Calculated properties

crystal  symmetry  method  quasiparticle weight at the valence band maximum  QP renormalization factor Z$_{CBM}$
LaScO3  R-3c  GW (G0W0@r²SCAN)  0.77  0.80